Calculated properties

* tetragonal Ta₅Si₃(101) deposited on cubic YPd₃(111): r2SCAN+rVV10 work of separation 3.54 J/m², shortest distance across 2.44 Å, contact potential 0.128 eV
* Fm-3m CaS(100) on I41/a SrWO4(001): r2SCAN+rVV10 work of separation 0.88 J/m², shortest distance across 2.38 Å, interface dipole 0.05 eV
* P21/c TaON(100) on Pmc21 ScAlN2(010) [wurtzite (10-10)]: r2SCAN+rVV10 work of separation 1.93 J/m², shortest distance across 2.06 Å, interface dipole 0.947 eV
* hexagonal NbN(101̄1) deposited on hexagonal Ti₃AlC₂(0001): r2SCAN+rVV10 work of separation 3.80 J/m², shortest distance across 2.58 Å, contact potential -0.848 eV
* TiAl(101) on MoN(10−11) (δ-MoN structure): r2SCAN+rVV10 (remark: this method failed its lab check) work of separation 3.80 J/m², work of adhesion (at most twice the metal's surface energy) 3.80 J/m², contact angle 31 degrees
* hexagonal CdSe(101̄0) deposited on monoclinic LaVO₄(001), fit 2: r2SCAN+rVV10 work of separation 0.452 J/m², shortest distance across 2.37 Å, interface dipole 0.599 eV
* cubic CaS(100) deposited on cubic InAs(100): r2SCAN+rVV10 work of separation 0.46 J/m², shortest distance across 2.70 Å, interface dipole -0.94 eV
* cubic RuSi(110) deposited on orthorhombic PbZrO₃(100): r2SCAN+rVV10 work of separation 1.34 J/m², shortest distance across 1.61 Å, interface dipole 1.21 eV
* rhombohedral YOF(0001) deposited on cubic Mg₂Si(111): r2SCAN+rVV10 work of separation 0.50 J/m², shortest distance across 2.07 Å, interface dipole -1.27 eV
* cubic HfO₂(110) deposited on cubic TlBr(110): r2SCAN+rVV10 work of separation 0.65 J/m², shortest distance across 2.54 Å, interface dipole -0.32 eV
* tetragonal FeNi(100) deposited on tetragonal Pt₂Si(112): r2SCAN+rVV10 work of separation 3.53 J/m², shortest distance across 2.22 Å, contact potential -0.85 eV
* cubic YbHg(100) deposited on cubic ScS(100): r2SCAN+rVV10 work of separation 1.61 J/m², shortest distance across 2.71 Å, contact potential 0.422 eV
* cubic CdO(100) deposited on cubic AlAs(110): r2SCAN+rVV10 work of separation 1.38 J/m², shortest distance across 1.76 Å
* cubic AlP(110) deposited on orthorhombic GeS(100): r2SCAN+rVV10 work of separation 0.42 J/m², shortest distance across 2.37 Å, interface dipole 0.75 eV
* rhombohedral Fe₂O₃(0001) deposited on orthorhombic SrCaSn(001): r2SCAN+rVV10 work of separation 2.52 J/m², shortest distance across 2.22 Å, interface dipole 0.94 eV
* rhombohedral YOF(0001) deposited on TiO₂(101) (I4₁/amd): r2SCAN+rVV10 work of separation 0.630 J/m², shortest distance across 2.02 Å, interface dipole -0.941 eV
* rhombohedral CaSnO₃(101̄4) deposited on orthorhombic BiInO₃(100): r2SCAN+rVV10 work of separation 2.00 J/m², shortest distance across 2.09 Å, interface dipole -0.62 eV
* cubic CaS(100) deposited on hexagonal LaBr₃(101̄1): r2SCAN+rVV10 work of separation 0.358 J/m², shortest distance across 2.81 Å, interface dipole -1.00 eV
* C2/m MnPS3(001) on P-3c1 Mg4Nb2O9(0001): r2SCAN+rVV10 work of separation 0.397 J/m², shortest distance across 2.80 Å, interface dipole -0.192 eV
* rhombohedral Ni₃Se₂(101̄1) deposited on hexagonal CoSn(101̄0): r2SCAN+rVV10 work of separation 1.73 J/m², shortest distance across 2.31 Å, contact potential 0.26 eV
* hexagonal YSF(0001) deposited on hexagonal WS₂(0001): r2SCAN+rVV10 work of separation 0.274 J/m², shortest distance across 2.86 Å, interface dipole 0.831 eV
* P63/mmc Ru(0001) on P213 RuSi(110): r2SCAN+rVV10 (remark: this method failed a lab check: work of separation) work of separation 4.41 J/m²
* hexagonal Li₃As(101̄0) deposited on orthorhombic GeSe(100): r2SCAN+rVV10 work of separation 0.61 J/m², shortest distance across 2.46 Å, interface dipole -1.43 eV
* cubic LaZn(100) deposited on cubic TiN(100): r2SCAN+rVV10 work of separation 1.69 J/m², shortest distance across 1.97 Å, contact potential 1.31 eV